DFT-r2SCAN run on intermetallic Sc₂Pd₉Au in P4/mmm finished: imaginary part of the dielectric constant due to interband transitions at 0.5 eV = 73, imaginary part of the dielectric constant due to interband transitions at 0.75 eV = 43, imaginary part of the dielectric constant due to interband transitions at 1 eV = 30, imaginary part of the dielectric constant due to interband transitions at 1.25 eV = 27, imaginary part of the dielectric constant due to interband transitions at 1.5 eV = 19, imaginary part of the dielectric constant due to interband transitions at 2 eV = 22
DFT-r2SCAN run on copper(III) oxide (Cu₂O₃) in Cmmm finished: imaginary part of the dielectric constant due to interband transitions at 0.5 eV = 21, imaginary part of the dielectric constant due to interband transitions at 0.75 eV = 21, imaginary part of the dielectric constant due to interband transitions at 1 eV = 18, imaginary part of the dielectric constant due to interband transitions at 1.25 eV = 17, imaginary part of the dielectric constant due to interband transitions at 1.5 eV = 17, imaginary part of the dielectric constant due to interband transitions at 2 eV = 13
DFT-r2SCAN run on intermetallic MoCrMn₄ in F-43m finished: imaginary part of the dielectric constant due to interband transitions at 3 eV = 21, imaginary part of the dielectric constant due to interband transitions at 5 eV = 10
DFT-r2SCAN run on intermetallic Mg₅Ag₄Zn in P4/mmm finished: imaginary part of the dielectric constant due to interband transitions at 0.5 eV = 43, imaginary part of the dielectric constant due to interband transitions at 0.75 eV = 25, imaginary part of the dielectric constant due to interband transitions at 1 eV = 22, imaginary part of the dielectric constant due to interband transitions at 1.25 eV = 22, imaginary part of the dielectric constant due to interband transitions at 1.5 eV = 26, imaginary part of the dielectric constant due to interband transitions at 2 eV = 16
DFT-r2SCAN run on intermetallic Ta₅Nb₂ in I4/mmm finished: imaginary part of the dielectric constant due to interband transitions at 3 eV = 17, imaginary part of the dielectric constant due to interband transitions at 5 eV = 17
DFT-r2SCAN run on intermetallic Ba₂PtIn₃ in Cm finished: imaginary part of the dielectric constant due to interband transitions at 3 eV = 14, imaginary part of the dielectric constant due to interband transitions at 5 eV = 4.8
r2SCAN+rVV10 run on AuAs₃Te₄ in I4/mmm finished: imaginary part of the dielectric constant due to interband transitions at 3 eV = 4.0, imaginary part of the dielectric constant due to interband transitions at 5 eV = 1.7
DFT-r2SCAN run on intermetallic Cu₆Zn₃Ga₂ in C2/m finished: imaginary part of the dielectric constant due to interband transitions at 0.5 eV = 76, imaginary part of the dielectric constant due to interband transitions at 0.75 eV = 78, imaginary part of the dielectric constant due to interband transitions at 1 eV = 63, imaginary part of the dielectric constant due to interband transitions at 1.25 eV = 39, imaginary part of the dielectric constant due to interband transitions at 1.5 eV = 25, imaginary part of the dielectric constant due to interband transitions at 2 eV = 19
DFT-r2SCAN run on HfFeCo2B in P4/mmm finished: imaginary part of the dielectric constant due to interband transitions at 3 eV = 19, imaginary part of the dielectric constant due to interband transitions at 5 eV = 11
DFT-r2SCAN run on Ti₂InN MAX phase finished: imaginary part of the dielectric constant due to interband transitions at 3 eV = 12, imaginary part of the dielectric constant due to interband transitions at 5 eV = 11
DFT-r2SCAN run on intermetallic Ba₂MgIn₃Sn₄ in P-4m2 finished: imaginary part of the dielectric constant due to interband transitions at 3 eV = 16, imaginary part of the dielectric constant due to interband transitions at 5 eV = 4.7
DFT-r2SCAN run on intermetallic La₃Mg₂Pd₄ in C2/m finished: imaginary part of the dielectric constant due to interband transitions at 0.5 eV = 69, imaginary part of the dielectric constant due to interband transitions at 0.75 eV = 55, imaginary part of the dielectric constant due to interband transitions at 1 eV = 39, imaginary part of the dielectric constant due to interband transitions at 1.25 eV = 26, imaginary part of the dielectric constant due to interband transitions at 1.5 eV = 18, imaginary part of the dielectric constant due to interband transitions at 2 eV = 12
r2SCAN+rVV10 run on europium tin phosphide EuSn₂P₂ in R-3m finished: imaginary part of the dielectric constant due to interband transitions at 3 eV = 19, imaginary part of the dielectric constant due to interband transitions at 5 eV = 10
DFT-r2SCAN run on intermetallic CaYZnAl in P4mm finished: imaginary part of the dielectric constant due to interband transitions at 3 eV = 13, imaginary part of the dielectric constant due to interband transitions at 5 eV = 4.1
DFT-r2SCAN run on intermetallic Mg₂Ag₂Sn in P4/mbm finished: imaginary part of the dielectric constant due to interband transitions at 0.5 eV = 92, imaginary part of the dielectric constant due to interband transitions at 0.75 eV = 94, imaginary part of the dielectric constant due to interband transitions at 1 eV = 50, imaginary part of the dielectric constant due to interband transitions at 1.25 eV = 45, imaginary part of the dielectric constant due to interband transitions at 1.5 eV = 36, imaginary part of the dielectric constant due to interband transitions at 2 eV = 15
DFT-r2SCAN run on Zr₂Ni₂Cu₂InAl in P-4m2 finished: imaginary part of the dielectric constant due to interband transitions at 3 eV = 15, imaginary part of the dielectric constant due to interband transitions at 5 eV = 11
DFT-r2SCAN run on Ba2MgAu3 in Fmmm finished: imaginary part of the dielectric constant due to interband transitions at 3 eV = 4.8, imaginary part of the dielectric constant due to interband transitions at 5 eV = 5.4
DFT-r2SCAN run on intermetallic YScPt₂ in Amm2 finished: imaginary part of the dielectric constant due to interband transitions at 3 eV = 13, imaginary part of the dielectric constant due to interband transitions at 5 eV = 8.3
DFT-r2SCAN run on intermetallic Nb₂PdPt in Cmmm finished: imaginary part of the dielectric constant due to interband transitions at 3 eV = 16, imaginary part of the dielectric constant due to interband transitions at 5 eV = 13
DFT-r2SCAN run on intermetallic Cu₃Au₃Zn₂ in Immm finished: imaginary part of the dielectric constant due to interband transitions at 0.5 eV = 116, imaginary part of the dielectric constant due to interband transitions at 0.75 eV = 85, imaginary part of the dielectric constant due to interband transitions at 1 eV = 36, imaginary part of the dielectric constant due to interband transitions at 1.25 eV = 17, imaginary part of the dielectric constant due to interband transitions at 1.5 eV = 8.7, imaginary part of the dielectric constant due to interband transitions at 2 eV = 4.4
DFT-r2SCAN run on C14 MgCo₂ finished: imaginary part of the dielectric constant due to interband transitions at 0.5 eV = 113, imaginary part of the dielectric constant due to interband transitions at 0.75 eV = 36, imaginary part of the dielectric constant due to interband transitions at 1 eV = 26, imaginary part of the dielectric constant due to interband transitions at 1.25 eV = 20, imaginary part of the dielectric constant due to interband transitions at 1.5 eV = 18, imaginary part of the dielectric constant due to interband transitions at 2 eV = 16
DFT-r2SCAN run on scandium iridium indium germanide Sc₃IrIn₃Ge₂ in P-62m finished: imaginary part of the dielectric constant due to interband transitions at 3 eV = 21, imaginary part of the dielectric constant due to interband transitions at 5 eV = 9.4
DFT-r2SCAN run on AgZn5Al2 in Pbam finished: imaginary part of the dielectric constant due to interband transitions at 0.5 eV = 116, imaginary part of the dielectric constant due to interband transitions at 0.75 eV = 56, imaginary part of the dielectric constant due to interband transitions at 1 eV = 38, imaginary part of the dielectric constant due to interband transitions at 1.25 eV = 24, imaginary part of the dielectric constant due to interband transitions at 1.5 eV = 15, imaginary part of the dielectric constant due to interband transitions at 2 eV = 7.1
DFT-r2SCAN run on intermetallic CaY₅Rh₆ in Immm finished: imaginary part of the dielectric constant due to interband transitions at 3 eV = 8.8, imaginary part of the dielectric constant due to interband transitions at 5 eV = 9.5